Calculated properties

SnSc₄GeC₂ (P6̄m2)
functional: r²SCAN
interband part of Im ε(ω) at a photon energy of 3 eV: 9.6
interband part of Im ε(ω) at a photon energy of 5 eV: 7.3

In₇ZnSr₂ (P4̄m2)
functional: r²SCAN
interband part of Im ε(ω) at a photon energy of 0.5 eV: 26
interband part of Im ε(ω) at a photon energy of 0.75 eV: 18
interband part of Im ε(ω) at a photon energy of 1 eV: 17
interband part of Im ε(ω) at a photon energy of 1.25 eV: 27
interband part of Im ε(ω) at a photon energy of 1.5 eV: 35
interband part of Im ε(ω) at a photon energy of 2 eV: 27

Zn₅Pd₂Sr (Immm)
functional: r²SCAN
interband part of Im ε(ω) at a photon energy of 0.5 eV: 115
interband part of Im ε(ω) at a photon energy of 0.75 eV: 73
interband part of Im ε(ω) at a photon energy of 1 eV: 41
interband part of Im ε(ω) at a photon energy of 1.25 eV: 29
interband part of Im ε(ω) at a photon energy of 1.5 eV: 25
interband part of Im ε(ω) at a photon energy of 2 eV: 9.9

PaRb₂O₄ (I4/mmm)
functional: r²SCAN
interband part of Im ε(ω) at a photon energy of 0.5 eV: 6.1
interband part of Im ε(ω) at a photon energy of 0.75 eV: 1.9
interband part of Im ε(ω) at a photon energy of 1 eV: 0.38
interband part of Im ε(ω) at a photon energy of 1.25 eV: 0.56
interband part of Im ε(ω) at a photon energy of 1.5 eV: 0.98
interband part of Im ε(ω) at a photon energy of 2 eV: 1.1

AlMn₆Ge (P4/mmm)
functional: r²SCAN
interband part of Im ε(ω) at a photon energy of 0.5 eV: 51
interband part of Im ε(ω) at a photon energy of 0.75 eV: 44
interband part of Im ε(ω) at a photon energy of 1 eV: 31
interband part of Im ε(ω) at a photon energy of 1.25 eV: 31
interband part of Im ε(ω) at a photon energy of 1.5 eV: 27
interband part of Im ε(ω) at a photon energy of 2 eV: 19

HfIrGe (Pnma)
functional: r²SCAN
interband part of Im ε(ω) at a photon energy of 3 eV: 16
interband part of Im ε(ω) at a photon energy of 5 eV: 11

V2RhIr (Amm2)
functional: r²SCAN
interband part of Im ε(ω) at a photon energy of 0.5 eV: 22
interband part of Im ε(ω) at a photon energy of 0.75 eV: 32
interband part of Im ε(ω) at a photon energy of 1 eV: 42
interband part of Im ε(ω) at a photon energy of 1.25 eV: 42
interband part of Im ε(ω) at a photon energy of 1.5 eV: 43
interband part of Im ε(ω) at a photon energy of 2 eV: 43

ZnCuY (Pnma)
functional: r²SCAN
interband part of Im ε(ω) at a photon energy of 0.5 eV: 92
interband part of Im ε(ω) at a photon energy of 0.75 eV: 60
interband part of Im ε(ω) at a photon energy of 1 eV: 46
interband part of Im ε(ω) at a photon energy of 1.25 eV: 31
interband part of Im ε(ω) at a photon energy of 1.5 eV: 20
interband part of Im ε(ω) at a photon energy of 2 eV: 12

Zr₅P₂Se₄ (R3̄m)
functional: r2SCAN+rVV10
interband part of Im ε(ω) at a photon energy of 3 eV: 9.0
interband part of Im ε(ω) at a photon energy of 5 eV: 8.5

NbPtGa2 (P4/mmm)
functional: r²SCAN
interband part of Im ε(ω) at a photon energy of 3 eV: 15
interband part of Im ε(ω) at a photon energy of 5 eV: 14

IrV₈Ta₃ (R3m)
functional: r²SCAN
interband part of Im ε(ω) at a photon energy of 3 eV: 18
interband part of Im ε(ω) at a photon energy of 5 eV: 16

Sn₂AlInBa₃ (Imm2)
functional: r²SCAN
interband part of Im ε(ω) at a photon energy of 0.5 eV: 4.0
interband part of Im ε(ω) at a photon energy of 0.75 eV: 8.7
interband part of Im ε(ω) at a photon energy of 1 eV: 10
interband part of Im ε(ω) at a photon energy of 1.25 eV: 12
interband part of Im ε(ω) at a photon energy of 1.5 eV: 12
interband part of Im ε(ω) at a photon energy of 2 eV: 15

Bi₂Pd₂Ca (P2₁/m)
functional: r²SCAN
interband part of Im ε(ω) at a photon energy of 0.5 eV: 68
interband part of Im ε(ω) at a photon energy of 0.75 eV: 43
interband part of Im ε(ω) at a photon energy of 1 eV: 28
interband part of Im ε(ω) at a photon energy of 1.25 eV: 21
interband part of Im ε(ω) at a photon energy of 1.5 eV: 16
interband part of Im ε(ω) at a photon energy of 2 eV: 11

Al₂RhSc₆ (P6̄2m)
functional: r²SCAN
interband part of Im ε(ω) at a photon energy of 3 eV: 11
interband part of Im ε(ω) at a photon energy of 5 eV: 6.5

La2Cu5Au5 (Pmmm)
functional: r²SCAN
interband part of Im ε(ω) at a photon energy of 3 eV: 10
interband part of Im ε(ω) at a photon energy of 5 eV: 6.9

Y3Mg3IrCuZn (P-6)
functional: r²SCAN
interband part of Im ε(ω) at a photon energy of 3 eV: 9.1
interband part of Im ε(ω) at a photon energy of 5 eV: 5.1

ordered Cu₄Te₀.₅S₂.₅ (F4̄3m)
functional: r²SCAN
interband part of Im ε(ω) at a photon energy of 3 eV: 3.1
interband part of Im ε(ω) at a photon energy of 5 eV: 9.6

Ni₄ScB₄ (P4₂/nmc)
functional: r²SCAN
interband part of Im ε(ω) at a photon energy of 3 eV: 8.1
interband part of Im ε(ω) at a photon energy of 5 eV: 9.1

PtRh (C2/m)
functional: r²SCAN
interband part of Im ε(ω) at a photon energy of 3 eV: 12
interband part of Im ε(ω) at a photon energy of 5 eV: 4.2

Ga₃IrY₂ (P6₃/mmc)
functional: r²SCAN
interband part of Im ε(ω) at a photon energy of 0.5 eV: 22
interband part of Im ε(ω) at a photon energy of 0.75 eV: 21
interband part of Im ε(ω) at a photon energy of 1 eV: 26
interband part of Im ε(ω) at a photon energy of 1.25 eV: 29
interband part of Im ε(ω) at a photon energy of 1.5 eV: 23
interband part of Im ε(ω) at a photon energy of 2 eV: 20

In₃NiMg₆ (Pnnm)
functional: r²SCAN
interband part of Im ε(ω) at a photon energy of 0.5 eV: 134
interband part of Im ε(ω) at a photon energy of 0.75 eV: 83
interband part of Im ε(ω) at a photon energy of 1 eV: 63
interband part of Im ε(ω) at a photon energy of 1.25 eV: 49
interband part of Im ε(ω) at a photon energy of 1.5 eV: 34
interband part of Im ε(ω) at a photon energy of 2 eV: 24

LaCa (P3̄m1)
functional: r²SCAN
interband part of Im ε(ω) at a photon energy of 0.5 eV: 62
interband part of Im ε(ω) at a photon energy of 0.75 eV: 44
interband part of Im ε(ω) at a photon energy of 1 eV: 31
interband part of Im ε(ω) at a photon energy of 1.25 eV: 27
interband part of Im ε(ω) at a photon energy of 1.5 eV: 23
interband part of Im ε(ω) at a photon energy of 2 eV: 17

Sn₃Ni₅Sr (Cmcm)
functional: r²SCAN
interband part of Im ε(ω) at a photon energy of 0.5 eV: 75
interband part of Im ε(ω) at a photon energy of 0.75 eV: 52
interband part of Im ε(ω) at a photon energy of 1 eV: 38
interband part of Im ε(ω) at a photon energy of 1.25 eV: 28
interband part of Im ε(ω) at a photon energy of 1.5 eV: 19
interband part of Im ε(ω) at a photon energy of 2 eV: 13

RhNdGe₂ (Cmcm)
functional: r²SCAN
interband part of Im ε(ω) at a photon energy of 0.5 eV: 33
interband part of Im ε(ω) at a photon energy of 0.75 eV: 25
interband part of Im ε(ω) at a photon energy of 1 eV: 21
interband part of Im ε(ω) at a photon energy of 1.25 eV: 18
interband part of Im ε(ω) at a photon energy of 1.5 eV: 17
interband part of Im ε(ω) at a photon energy of 2 eV: 14

Ga₂Cu₂HfY (P6̄m2)
functional: r²SCAN
interband part of Im ε(ω) at a photon energy of 3 eV: 9.4
interband part of Im ε(ω) at a photon energy of 5 eV: 11

AlZn₂AcSi (Imm2)
functional: r²SCAN
interband part of Im ε(ω) at a photon energy of 3 eV: 20
interband part of Im ε(ω) at a photon energy of 5 eV: 6.3

PdTeSe (P2₁/m)
functional: r²SCAN
interband part of Im ε(ω) at a photon energy of 0.5 eV: 59
interband part of Im ε(ω) at a photon energy of 0.75 eV: 55
interband part of Im ε(ω) at a photon energy of 1 eV: 54
interband part of Im ε(ω) at a photon energy of 1.25 eV: 38
interband part of Im ε(ω) at a photon energy of 1.5 eV: 30
interband part of Im ε(ω) at a photon energy of 2 eV: 23

ErIrGa (Pnma)
functional: r²SCAN
interband part of Im ε(ω) at a photon energy of 0.5 eV: 59
interband part of Im ε(ω) at a photon energy of 0.75 eV: 49
interband part of Im ε(ω) at a photon energy of 1 eV: 42
interband part of Im ε(ω) at a photon energy of 1.25 eV: 33
interband part of Im ε(ω) at a photon energy of 1.5 eV: 22
interband part of Im ε(ω) at a photon energy of 2 eV: 17

GaTi₅As₂ (I4/mcm)
functional: r²SCAN
interband part of Im ε(ω) at a photon energy of 3 eV: 11
interband part of Im ε(ω) at a photon energy of 5 eV: 8.8

Fe₂CuSe₄ (Fd3̄m)
functional: r²SCAN
interband part of Im ε(ω) at a photon energy of 3 eV: 8.6
interband part of Im ε(ω) at a photon energy of 5 eV: 3.2

CrWV₂ (F4̄3m)
functional: r²SCAN
interband part of Im ε(ω) at a photon energy of 3 eV: 23
interband part of Im ε(ω) at a photon energy of 5 eV: 17

RhSnBi (F-43m)
functional: r²SCAN
interband part of Im ε(ω) at a photon energy of 3 eV: 12
interband part of Im ε(ω) at a photon energy of 5 eV: 8.0